DFT results

Compound; Symmetry; System; Functional; Result
C5H13N3O3; P-1; biaxial ε_∥ = -1%, (001) plane; r2SCAN+D3(BJ); "longest C bond length in the first coordination shell 1.315 Å; lattice strain perpendicular to the (001) planes 0.651 %"
C2H6N10O2; P-1; -; HSE06+D3; longest C bond length in the first coordination shell 1.433 Å
C6H12; P21/c; at 2 GPa; HSE06+D3; "longest C bond length in the first coordination shell 1.095 Å; relative volume change -12.74 %"
C8H6Br4; P-1; at 4 GPa; HSE06+D3; "longest C bond length in the first coordination shell 1.473 Å; relative volume change -20.66 %"